hybrid DFT (HSE06) predicts that Ca3BN3 (P4/mmm, #123) has a volume of the unit cell of 102.6 Å³ and a number of atoms in the cell of 7. DFT (r2SCAN) gives ZnZr6O (P-1, #2) a volume of the unit cell of 156.6 Å³ and a number of formula units Z of 1. Stillinger-Weber (force field) predicts that Cd3HgS3Se (Amm2) has a volume of the unit cell of 409.3 Å³ and a number of atoms in the cell of 16. DFT (PBEsol) gives GaAlO3 (R-3) a volume of the unit cell (hexagonal axes) of 273.7 Å³ and a number of atoms in the cell of 30. DFT (r2SCAN) gives RbAuF2 (I4/mcm) a volume of the unit cell of 322.4 Å³ and a number of atoms in the cell of 16. PET-OMAD-S (machine-learned potential) predicts that PdAg2 (Immm) has a volume of the unit cell (6 atoms) of 95.04 Å³ and a volume per atom of 15.84 Å³. DFT (r2SCAN) gives BaGaSn3 (I4mm) a volume of the unit cell of 296.2 Å³ and a number of atoms in the cell of 10. DFT (r2SCAN) predicts that NiFeLa2Ge4 (Amm2, #38) has a volume of the unit cell of 317.3 Å³ and a number of formula units Z of 2. PET-OMat-S (machine-learned potential) predicts that Ir5Cr (Amm2, #38) has a volume of the unit cell of 168.8 Å³, a number of formula units Z of 2 and a volume per atom of 14.06 Å³. optB86b-vdW predicts that LaOBr (P4/nmm, #129) has a volume of the unit cell (Z = 2) of 126.8 Å³. DFT (r2SCAN) gives Te (Pm-3m, #221) a volume of the unit cell of 32.48 Å³ and a number of atoms in the cell of 1. r²SCAN+D4 gives xenotime YPO4 (I41/amd) a volume of the unit cell of 284.9 Å³ and a number of formula units Z of 4. DFT (r2SCAN) gives Ba7ScHf6O21H (P1, #1) a volume of the unit cell of 513.0 Å³ and a number of atoms in the cell of 36. r²SCAN+rVV10 predicts that ZnGaSbTe (R3m) has a volume of the unit cell (hexagonal axes, 12 atoms) of 340.0 Å³. DFT (PBEsol) gives PtCs2 (Fm-3m, #225) a volume of the unit cell (Z = 4) of 494.5 Å³ and a volume per atom of 41.21 Å³. DFT (r2SCAN) gives Pd2Th3Si4 (C2/m, #12) a volume of the unit cell (18 atoms) of 379.1 Å³ and a volume per atom of 21.06 Å³. DFT (LDA) predicts that Ga3AlO6 (R-3, #148) has a volume of the unit cell (hexagonal axes) of 551.7 Å³ and a number of formula units Z of 6. DFT (r2SCAN) gives PaCr2Na2S6 (C2/m, #12) a volume of the unit cell of 470.4 Å³ and a number of formula units Z of 2. PET-OMat-S (machine-learned potential) predicts that cubic NbC has a volume of the unit cell of 91.40 Å³ and a number of atoms in the cell of 8. mBEEF predicts that SnCaK4Se2Te2 (Pm, #6) has a volume of the unit cell (10 atoms) of 419.4 Å³. r²SCAN+rVV10 gives BiSmS3 (Pnma, #62) a volume of the unit cell (20 atoms) of 478.8 Å³ and a volume per atom of 23.94 Å³. optB88-vdW predicts that NbRuIr2 (P4/mmm) has a volume of the unit cell of 60.02 Å³ and a number of atoms in the cell of 4. DFT (PBEsol) predicts that MnZnTe2 (P-4m2) has a volume of the unit cell (4 atoms) of 113.7 Å³. DFT (r2SCAN) gives Al6Fe5Mn (Cmmm, #65) a volume of the unit cell of 311.0 Å³ and a number of formula units Z of 2. DFT (r2SCAN) predicts that AlRuNb4C2 (P-6m2, #187) has a volume of the unit cell (8 atoms) of 113.5 Å³. PET-OMat-S (machine-learned potential) predicts that In4CuAg (I422, #97) has a volume of the unit cell of 262.9 Å³, a number of formula units Z of 2 and a volume per atom of 21.91 Å³. HSE03 predicts that OsCuLa2Si6 (Amm2, #38) has a volume of the unit cell of 358.9 Å³ and a number of atoms in the cell of 20. DFT (PBEsol) predicts that Be12Ta (I4/mmm) has a volume of the unit cell of 224.3 Å³ and a number of atoms in the cell of 26. HISS predicts that TiMoAl (P63/mmc) has a volume of the unit cell (Z = 2) of 91.61 Å³. DFT (r2SCAN) gives ordered Cs2Te1.5Se1.5 (P1, #1) a volume of the unit cell (10 atoms) of 422.2 Å³ and a volume per atom of 42.22 Å³. DFT (PBE) gives Fe2MnTiSb2 (P-4m2, #115) a volume of the unit cell of 100.8 Å³, a number of formula units Z of 1 and a volume per atom of 16.80 Å³. DFT (r2SCAN) predicts that InSc2ZnN (P4/mmm, #123) has a volume of the unit cell of 83.45 Å³, a number of atoms in the cell of 5 and a volume per atom of 16.69 Å³.